Computed values

With r2SCAN+rVV10, we obtain for Tl2PbBe2F8 in R-3m a V/N of 14.4 Å^3/atom.
With r2SCAN, we obtain for MnZnB in #63 a ρλ product along the least favorable axis of 24.5 ×10⁻¹⁶ Ω m².
Calculations on Ti5NbIr6 in #71 with r2SCAN yield a V/N of 15.0 Å^3/atom.
Calculations on Sr2Sc2O5 in #123 ((100)-plane biaxial strain: -2.25%) with DD-r2SCANH yield a calculated smallest valence-to-conduction band gap at the same k-point of 4.619 eV.
With r2SCAN with the coupling to phonons, we obtain for ZrNb3C4 in #166 a γ (r2SCAN, with SOC correction if any) of 11.93 mJ/(mol K²).
With r2SCAN shifted to the HSE06 gap, we obtain for CaBiVO5 in #61 a n (E ∥ a, λ = 589 nm) of 2.12, an index of refraction along b at a wavelength of 589 nm of 2.14 and an index of refraction along c at a wavelength of 589 nm of 2.12.
Calculations on YMg2Rh2 in P4/mbm with r2SCAN yield a CIELAB lightness of 78, a CIELAB a* (+ red, − green) of 1, a CIELAB b* (+ yellow, − blue) of -2 and a CIELAB chroma C* of 2.
With r2SCAN, we obtain for Bi substituting for Sn in Pb5SnS5Se in P3m1 (1 in 4) a calculated largest E_g near the Fermi energy of 0.407 eV and a calculated energy of the lowest unoccupied state relative to the highest occupied state of 0.000 eV.
With r2SCAN, we obtain for molybdic anhydride (MoO3) in #7 (T/K = 600) a lattice thermal conductivity along the a axis within a single 100 nm grain of 2.2 W/m·K, a κ_L ∥ b (within one 100 nm grain) of 2.6 W/m·K and a lattice thermal conductivity κ_L of an individual 100 nm crystallite along the c axis of 2.6 W/m·K.
Calculations on an Au-on-Pd substitution (Au_Pd) in HfPdCuIn in #216 (site fraction 1/8) with HSE06 yield a density of electronic states g(E) within roughly 0.4 eV on either side of the Fermi level of 0.256 states/eV per atom.
Calculations on a missing Hg atom (v_Hg) in silver mercuric iodide (Ag2HgI4) in #111 (in equilibrium with the competing phases the host would decompose into) with r2SCAN+rVV10 with HSE06 band edges (remark: further charges may be stable) yield a defect formation energy at mid-gap of 1.25 eV.
With r2SCAN, we obtain for CaLuAlSi2 in #62 a shear modulus of elasticity of 64 GPa and a Young's modulus (Y) of 152 GPa.
With HSE06, we obtain for WCo2 in #63 a V/N of 11.7 Å^3/atom.
Calculations on ErMg2 Laves phase(10-10) surface (top layer Er2Mg, then 2 Mg) with r2SCAN yield an outward shift δz of outer Er atoms with respect to mid-slab of -0.25 Å and an outward shift δz of outer Mg atoms with respect to mid-slab of 0.12 Å.
With r2SCAN, we obtain for BaLa2(TeO6)(O2) in P-1 an rms atomic displacement of barium per Cartesian direction at 0 K of 0.042 Å, an rms atomic displacement of lanthanum per Cartesian direction at 0 K of 0.033 Å, an rms atomic displacement of tellurium per Cartesian direction at 0 K of 0.031 Å and an rms atomic displacement of oxygen per Cartesian direction at 0 K of 0.065 Å.
With r2SCAN, we obtain for La5Si2IF in #15 a V/N of 28.8 Å^3/atom.
With r2SCAN+rVV10, we obtain for Ba8As2P3 in Cmmm a mean Bader basin volume V_Bader of Ba of 31.5 Å^3, a mean Bader basin volume V_Bader of As of 52.8 Å^3 and a mean Bader basin volume V_Bader of P of 40.6 Å^3.
Calculations on C13H10F3N3O2 in #2 with HSE06 yield a calculated bandgap of 3.26 eV.
Calculations on RuRhPdPt in P4mm with r2SCAN (remark: metallic, and in good metals electrons carry most of the heat) yield a ratio of bulk modulus to shear modulus of 2.08, a longitudinal sound velocity v_L of 5.39 km/s, a transverse wave speed c_T of 2.92 km/s, a v_m of 3.26 km/s, a Θ_D of 399 K and a glass limit of κ_lat of 1.1 W/m·K.
With HSE06, we obtain for Sr3Mg2P4 in #12 a calculated direct band gap of 0.51 eV, a bandgap calculated with spin–orbit coupling (SOC) of 0.46 eV and a calculated minimum direct band gap with spin-orbit coupling of 0.51 eV.
With HSE06, we obtain for Sc2Ti5O13 in #2 a calculated direct band gap of 3.89 eV.
With r2SCAN, we obtain for Li2TlGaS4 in #82 (using the Li2TlGaSe4 cell parameters) a softest optical mode frequency at q = 0 (negative if unstable) of 81.98 1/cm, an average ε_∞ of 5.192 and a long-wavelength index of refraction (isotropic average) of 2.279.
Calculations on vanadium(110) in contact with polar orthorhombic hafnia-type zirconia(210) with r2SCAN+rVV10 with HSE06 band edges yield an n-type SBH of 1.15 eV.
Calculations on MnPd6Au12 in #148 with r2SCAN yield a density of states at the Fermi level with spin-orbit coupling of 0.28 per eV per atom.